First-principles data

DFT-r2SCAN gives SrLaOs2N4 (space group #123) a total magnetic moment of 0.00 μB per formula unit. DFT-r2SCAN gives Eu9MgB20O41S2 (space group #176) a magnetic moment per formula unit of 57.00 μB. r2SCAN+rVV10 predicts that KSrSb (space group Pnma) has a magnetic moment of 0.00 μB/formula unit. DFT-HSE06 gives ZrVCu2Pb4 (space group #99) (remark: another spin order may be lower) a net moment of 2.9 μB/formula unit. r2SCAN+rVV10 gives ZnGaSi2P4 (space group #11) a total magnetic moment per formula unit of 0.00 μ_B. DFT-r2SCAN predicts that YCoIr2Ga4 (space group R-3m) has a total magnetic moment per formula unit of 0.00 μ_B. DFT-r2SCAN gives LaRh2B2N (space group #139) a net moment of 0.00 μB/formula unit. DFT-r2SCAN gives TiSe3 (space group #59) a net moment per formula unit of 0.00 μB. DFT-r2SCAN predicts that Sb2SiO5 (space group #14) has a magnetic moment per formula unit of 0.00 μB. HSEsol predicts that CsGe2Br5 (space group #1) has a total spin moment of 0.00 μB per formula unit. DFT-r2SCAN predicts that Rb2BeTiO4 (space group #216) has a total spin moment of 0.00 μB per formula unit. DFT-r2SCAN predicts that Ba3PtZrSe2S4 (space group #9) has a magnetic moment per formula unit of 0.00 μB. DFT-r2SCAN predicts that SrCuAu (space group #194) has a magnetic moment per formula unit of 0.00 μB. DFT-HSE06 gives HfTi2VO8 (space group #21) (remark: another spin order may be lower) a magnetic moment per formula unit of 1.00 μB. DFT-HSE06 gives Ba2AgNbO6 (space group #225) a total spin moment of 0.00 μB per formula unit. DFT-r2SCAN gives LaTiN2 (space group #129) a total magnetic moment per formula unit of 0.00 μ_B. DFT-r2SCAN gives Pt3Si2 (space group #167) a total magnetic moment per formula unit of 0.00 μB. r2SCAN+U gives Ba3Y2Fe3O12 (space group #146) (remark: the magnetic order is undecided) a total spin moment of 0.00 μB per formula unit. r2SCANh predicts that Na4Cu3FeO8 (space group #10) (remark: the magnetic order is undecided) has a magnetic moment per formula unit of 0.00 μB. DFT-r2SCAN predicts that La3PTe2 (space group #12) has a total magnetic moment of 0.00 μB/formula unit. DFT-r2SCAN predicts that MgNb2Se4 (space group #60) has a total spin moment per formula unit of 0.00 μB. DFT-r2SCAN gives Na2PtBi (space group #194) a total magnetic moment of 0.00 μB per formula unit. DFT-r2SCAN gives BaGe2 (space group #65) a total spin moment per formula unit of 0.00 μB. DFT-HSE06 gives Zr9VO20 (space group P1) a total spin moment of 1.00 μB per formula unit. DFT-r2SCAN predicts that ThNbGe (space group #129) has a magnetic moment per formula unit of 0.00 μB. r2SCAN+U gives CrVF5 (space group #15) a magnetic moment of 0.00 μB/formula unit. HSEsol gives Hg26SiCS26 (space group #160) a magnetic moment of 0.00 μB/formula unit. r2SCAN+rVV10 predicts that Y2Zn2TaN5 (space group #11) has a total magnetic moment per formula unit of 0.00 μ_B. r2SCAN+rVV10 predicts that BiClF2 (space group #164) has a magnetic moment per formula unit of 0.00 μB. HSEsol predicts that rock-salt TiN has a net magnetic moment of 0.00 μB per formula unit. DFT-r2SCAN gives V5Cr (space group #65) a total spin moment per formula unit of 1.22 μB. DFT-r2SCAN predicts that Ca3Au2In (space group #65) has a magnetic moment of 0.00 μB per formula unit.